Task: estimate the r2SCAN+rVV10 shifted to the HSE06 gap result for K$_{2}$NaInBr$_{4}$ (potassium sodium indium bromide) (space group #10).
Answer: long-wavelength limit of the optical refractive index n$_{∞}$ 1.82, high-frequency dielectric constant 3.32, real part of the complex refractive index at 589 nm 1.88, long-wavelength refractive-index anisotropy 0.020, optical anisotropy Δn (589 nm) 0.019 and V-number 18

Q: What does r2SCAN+rVV10 shifted to the HSE06 gap give for In$_{3}$NpCl$_{7}$ (indium neptunium chloride) (space group #8)?
A: The long-wavelength limit of the optical refractive index n$_{∞}$ is 2.16, the high-frequency dielectric constant is 4.65, the real part of the complex refractive index at 589 nm is 2.39, the long-wavelength refractive-index anisotropy is 0.124, the optical anisotropy Δn (589 nm) is 0.206 and the photon energy at which the direct absorption coefficient reaches 1 μm⁻¹ is 1.64 eV.

Q: What does r2SCAN shifted to the HSE06 gap give for LiCuF4 (space group P21/c)?
A: The long-wavelength limit of the optical refractive index n$_{∞}$ is 1.82, the high-frequency dielectric constant is 3.33, the real part of the complex refractive index at 589 nm is 1.95, the long-wavelength refractive-index anisotropy is 0.239, the optical anisotropy Δn (589 nm) is 0.353 and the V-number is 7.2.

Q: What does r2SCAN+rVV10 shifted to the HSE06 gap give for Rb$_{2}$PuSe$_{3}$ (rubidium plutonium selenide) (space group #12)?
A: The long-wavelength limit of the optical refractive index n$_{∞}$ is 2.46, the high-frequency dielectric constant is 6.06, the real part of the complex refractive index at 589 nm is 2.26, the long-wavelength refractive-index anisotropy is 0.373, the optical anisotropy Δn (589 nm) is 0.615 and the photon energy at which the direct absorption coefficient reaches 1 μm⁻¹ is 1.38 eV.